According to r²SCAN, N substituting for O (site 4 of 4) in LaTiP2O8 (C2) (1 in 32) has a total magnetization of the cell of 3 μB and a maximum local spin moment of 0.743 μB. According to GGA-PBEsol, Cr₆CSe₂ (C2/m, no. 12) has a ρ_calc of 7.534 g/cm³, an average distance from each atom to its closest neighbor of 2.130 Å, a unit-cell parameter a of 10.70 Å, a lattice parameter b of 2.987 Å, a c-axis length of 6.654 Å and a lattice angle β of the conventional cell of 92.77 degrees. At the r²SCAN+rVV10 level, Ca2HgUS6 (R3) shows an energy above the convex hull of 136 meV atom⁻¹, a cohesive energy of 4.43 eV/atom, a ρ_calc of 4.62 g/cm³ and an E_form (SOC) of -1.485 eV/atom. According to r²SCAN, the (0001) surface of Ti3N (P6322) (ending in half a plane of N over 3 Ti) has an average surface stress (f_xx + f_yy)/2 (positive in tension) of 1.0 N/m. According to r²SCAN, Hg₄SrZn₃O₈ (R-3m, no. 166) has a m_e* of 0.39 m_0. At the r²SCAN+rVV10 level, a Sc₂O₃(100) [Ia-3]/SiC(100) [F-43m] junction shows a closest atomic contact across the interface of 1.62 Å. According to r²SCAN+rVV10, 4H-SnS₂ (P6₃mc, no. 186) (at a temperature of 300 K) has a phonon frequency below which 50% of the heat is carried of 55 cm⁻¹ and a phonon frequency below which 90% of the heat is carried of 131 cm⁻¹. At the r²SCAN level, Ba2Ti4O9F2 (C2/m) shows an rms displacement of O along the a axis at 298 K of 0.081 Å, a square root of the b-axis mean-square displacement of O at 298 K of 0.081 Å, a u_rms,∥c(O, 298 K) of 0.083 Å, an rms displacement of F along the a axis at 298 K of 0.090 Å, a square root of the b-axis mean-square displacement of F at 298 K of 0.093 Å and a u_rms,∥c(F, 298 K) of 0.088 Å. According to r²SCAN, CaMgSn (Pnma) has a percentage change in lattice constant a for a volume change of 1% of 0.36, a relative change in lattice constant b (%) for a volume expansion of 1% of 0.28 and a percentage change in lattice constant c for a volume change of 1% of 0.36. At the r²SCAN level, Sr2Zn4Ge3Si (P-4m2) shows a CIELAB lightness L* of 75, a CIE 1976 a* coordinate of -1, a CIELAB yellow-blue coordinate b* of -7 and a chroma in the CIE L*a*b* colour space of 8. According to HSE06, AcNbO₄ (I4₁/a, no. 88) has a calculated band gap of 6.14 eV. According to HSE06, the Te 3d5/2 core level of TaTe4 (P4/mcc) has a binding energy relative to the Fermi level of 569.93 eV. According to r²SCAN with HSE06 band edges, Cu at an interstitial site (Cuᵢ) in Si₂(CN₂)N₂ (Aea2, no. 41) (in the growth limit that most favours this defect) (remark: further charges may be stable) has an energy of defect formation with the Fermi level at the gap centre of 2.21 eV. At the r²SCAN level, Sc₂Rh₅GaB₂ (P4/mbm, no. 127) shows a calculated band gap of 0.00 eV. According to r²SCAN with spin–orbit coupling, mobile holes (h⁺) in SnBrCl (Pnma, no. 62) has a peak relaxation-time-normalized power factor at 300 K of 19 ×10¹⁰ W/(m K² s), a peak relaxation-time-normalized power factor at 600 K of 36 ×10¹⁰ W/(m K² s) and a peak relaxation-time-normalized power factor at 900 K of 44 ×10¹⁰ W/(m K² s). According to r²SCAN+rVV10 with HSE06 band edges, ZnSiAs₂(101) [I-42d] on top of GeO₂(110) [P4₂/mnm] has a valence band offset ΔE_v (positive if lower in GeO₂) of 3.23 eV and a conduction band offset ΔE_c (positive if lower in GeO₂) of 1.18 eV. At the r²SCAN level, Si₃GeO₈ (Pmmm, no. 47) shows a min. optical phonon freq. at Γ (imag. as negative) of 203.2 cm⁻¹. At the r²SCAN+rVV10 level, Rb₂HgPaCl₆ (R3, no. 146) shows an energy above the convex hull of 100 meV atom⁻¹, a cohesive energy of 3.74 eV/atom, a ρ_calc of 3.46 g/cm³ and an E_form (SOC) of -2.020 eV/atom. According to r²SCAN, CaSb₂SnO₆ (R3, no. 146) (remark: doubtful) has a min. optical phonon freq. at Γ (imag. as negative) of 36.05 cm⁻¹, a mean electronic dielectric constant ε_∞ of 3.765, a directionally averaged long-wavelength refractive index of 1.940 and a linear birefringence (e-ray index minus o-ray index) of -0.059. At the r²SCAN+rVV10 level, Pm-3n Nb3Au(100) on Fm-3m PbTe(100) (remark: this method failed a lab check: work of separation) shows a work of separation (WoS) of 1.89 J/m^2. According to r²SCAN+rVV10, spinel Tm₂MgSe₄ (at a temperature of 600 K) has a median mean free path (MFP) of heat-conducting phonons of 56 nm, a median group velocity of heat-carrying phonons of 1.8 km/s and a median relaxation time of heat-carrying phonons of 23 ps. According to HSE06, hexagonal ScRuSi (remark: doubtful: it includes the strain energy of another functional's geometry) has an E_f of -1.10 eV/atom. At the r²SCAN+rVV10 level, Zn(0001) in contact with YAlO₃(001) (orthorhombic perovskite type) (remark: this method failed a lab check: a work of adhesion's change between two substrates) shows an interfacial cleavage energy of 0.79 J/m^2, a work of adhesion (limited to the metal's work of cohesion) of 0.79 J/m^2 and an angle of contact of 69 degrees. At the r²SCAN level, MgCd2ZnTe4 (R3m) shows a min. optical phonon freq. at Γ (imag. as negative) of 25.38 cm⁻¹, a mean electronic dielectric constant ε_∞ of 6.880 and a directionally averaged long-wavelength refractive index of 2.623. At the r²SCAN+rVV10 level, Ge3Se4 (P3) shows a ρ_calc of 4.76 g/cm³, an E_hull (compound itself excluded from the hull) of 9 meV atom⁻¹ and a cohesive energy of 3.54 eV/atom. According to r²SCAN with spin–orbit coupling, electrons in NaLi2BP2O8 (P-1) has a thermopower S with 1e+18 carriers/cm³ at 300 K of -422 μV K⁻¹, a thermopower S with 1e+19 carriers/cm³ at 300 K of -230 μV K⁻¹ and a thermopower S with 1e+20 carriers/cm³ at 300 K of -78 μV K⁻¹. At the r²SCAN level, CaHfRh₂ (P4/mmm, no. 123) shows a Drude plasma frequency of 4.54 eV, a root-mean-square Fermi velocity of 6.44 ×10⁵ m/s, a λ × ρ_0 of 16.8 ×10⁻¹⁶ Ω m², a ħω_p,min of 4.05 eV, a largest intraband plasma frequency of 5.39 eV and a ρλ product along the best axis of 11.7 ×10⁻¹⁶ Ω m². According to HSE06, Mg replacing Tm (Mg(Tm)) in CsTmZnTe₃ (Cmcm, no. 63) (remark: further charges may be stable; 4f levels left out) has a (+/-) charge transition level above the VBM of 0.11 eV and a (+/-) charge transition level below the CBM of 1.98 eV. At the r²SCAN level, La3Y2NbN6 (C2/m) shows an unscreened Drude plasma frequency ħω_p of 4.06 eV, a smallest principal value of unscreened ħω_p of 3.96 eV, a lowest-energy plasmon of 1.59 eV, a spectral width of the transmission window above the plasmon of 0.00 eV, an opaque-surface solar absorptance α_sol of 59 % and a luminous transmittance T_lum for a 10 nm thin film of 66 %. At the rigid-ion Morse (force field) level, MgAl₂SnO₆ (R3, no. 146) (+1.5% equibiaxial strain in (0001)) shows an atomic volume of 10.0 Å³/atom. According to r²SCAN, the (110) face of Ce₅Tl₃ (I4/mcm, no. 140) (terminated by a half-occupied layer of Tl, with 2 Ce beneath) has a sphere-integrated magnetisation of the outermost cerium atoms of 1.40 μB. At the r²SCAN+rVV10 level, TlP₂ (P2₁/c, no. 14) shows a 6s-projected electron count per Tl site in the occupied bands of 1.7, a Tl 6s-band center vs. VBM (occupied states) of -5.28 eV, a 6p-projected electron count per Tl site in the occupied bands of 1.3, a Tl 6p-band center vs. VBM (occupied states) of -3.49 eV, a 3p-projected electron count per P site in the occupied bands of 3.4 and a P 3p-band center vs. VBM (occupied states) of -4.33 eV.